Calculated properties

r²SCAN + SOC gives n-type conduction in La$_{3}$O$_{24}$Y$_{13}$ (C2) a Seebeck coefficient at 900 K and a carrier concentration of 1e+18 cm⁻³ of -577 uV/K, a Seebeck coefficient at 900 K and a carrier concentration of 1e+19 cm⁻³ of -379 uV/K, a Seebeck coefficient at 900 K and a carrier concentration of 1e+20 cm⁻³ of -189 uV/K and a Seebeck coefficient at 900 K and a carrier concentration of 1e+21 cm⁻³ of -23 uV/K.
HSE06 + SOC gives p-type carriers in Al$_{3}$NO$_{3}$ (Pnma) a Seebeck coefficient at 900 K and a carrier concentration of 1e+18 cm⁻³ of 763 uV/K, a Seebeck coefficient at 900 K and a carrier concentration of 1e+19 cm⁻³ of 565 uV/K, a Seebeck coefficient at 900 K and a carrier concentration of 1e+20 cm⁻³ of 368 uV/K and a Seebeck coefficient at 900 K and a carrier concentration of 1e+21 cm⁻³ of 180 uV/K.
HSE06 + SOC predicts that n-type conduction in molybdic oxide (P4/nmm) has a Seebeck coefficient at 900 K and a carrier concentration of 1e+18 cm⁻³ of -409 uV/K, a Seebeck coefficient at 900 K and a carrier concentration of 1e+19 cm⁻³ of -386 uV/K, a Seebeck coefficient at 900 K and a carrier concentration of 1e+20 cm⁻³ of -196 uV/K and a Seebeck coefficient at 900 K and a carrier concentration of 1e+21 cm⁻³ of -40 uV/K.
r²SCAN + SOC gives p-type carriers in BiO$_{3}$Zn (R3) (remark: The undoped crystal's own electrons and holes change the coefficient by 10 μV/K or more up to 10¹⁸ per cm³ at 600 K and up to 10¹⁹ at 900 K, and the second set's often at heavier doping and lower temperature too. Those values, of which some even have their sign reversed, hang on the gap, and on giving electrons and holes the same relaxation time. r2SCAN usually makes a gap too narrow. HSE06 gives these bands a gap of 1.46 eV) a Seebeck coefficient at 900 K and a carrier concentration of 1e+18 cm⁻³ of -145 uV/K, a Seebeck coefficient at 900 K and a carrier concentration of 1e+19 cm⁻³ of 354 uV/K, a Seebeck coefficient at 900 K and a carrier concentration of 1e+20 cm⁻³ of 403 uV/K and a Seebeck coefficient at 900 K and a carrier concentration of 1e+21 cm⁻³ of 207 uV/K.
HSE06 + SOC predicts that p-type carriers in BCaHO$_{3}$ (P2$_{1}$/c) has a Seebeck coefficient at 900 K and a carrier concentration of 1e+18 cm⁻³ of 826 uV/K, a Seebeck coefficient at 900 K and a carrier concentration of 1e+19 cm⁻³ of 628 uV/K, a Seebeck coefficient at 900 K and a carrier concentration of 1e+20 cm⁻³ of 429 uV/K and a Seebeck coefficient at 900 K and a carrier concentration of 1e+21 cm⁻³ of 229 uV/K.
r²SCAN + SOC gives p-type carriers in ordered Sr$_{0.5}$Ca$_{0.5}$As (P$\bar{6}$2m) (remark: The undoped crystal's own electrons and holes change the coefficient by 10 μV/K or more up to 10¹⁸ per cm³ at 300 K, up to 10¹⁹ at 600 K and up to 10²⁰ at 900 K, and the second set's often at heavier doping and lower temperature too. Those values, of which some even have their sign reversed, hang on the gap, and on giving electrons and holes the same relaxation time. r2SCAN usually makes a gap too narrow. HSE06 gives these bands a gap of 0.57 eV) a Seebeck coefficient at 900 K and a carrier concentration of 1e+18 cm⁻³ of -179 uV/K, a Seebeck coefficient at 900 K and a carrier concentration of 1e+19 cm⁻³ of -136 uV/K, a Seebeck coefficient at 900 K and a carrier concentration of 1e+20 cm⁻³ of 136 uV/K and a Seebeck coefficient at 900 K and a carrier concentration of 1e+21 cm⁻³ of 80 uV/K.
r²SCAN + SOC gives n-type conduction in Al$_{8}$C$_{7}$Zr (R$\bar{3}$m) (remark: The undoped crystal's own electrons and holes change the coefficient by 10 μV/K or more up to 10²⁰ per cm³ at 300 K, up to 10²⁰ at 600 K and up to 10²⁰ at 900 K, and the second set's often at heavier doping and lower temperature too. Those values hang on the overlap, and on giving electrons and holes the same relaxation time. r2SCAN can close a real gap. HSE06 gives these bands a gap of 0.30 eV) a Seebeck coefficient at 900 K and a carrier concentration of 1e+18 cm⁻³ of -61 uV/K, a Seebeck coefficient at 900 K and a carrier concentration of 1e+19 cm⁻³ of -62 uV/K, a Seebeck coefficient at 900 K and a carrier concentration of 1e+20 cm⁻³ of -70 uV/K and a Seebeck coefficient at 900 K and a carrier concentration of 1e+21 cm⁻³ of -58 uV/K.
r²SCAN + SOC gives electrons in Zn2NF (Pna21) a Seebeck coefficient at 900 K and a carrier concentration of 1e+18 cm⁻³ of -512 uV/K, a Seebeck coefficient at 900 K and a carrier concentration of 1e+19 cm⁻³ of -316 uV/K and a Seebeck coefficient at 900 K and a carrier concentration of 1e+20 cm⁻³ of -139 uV/K.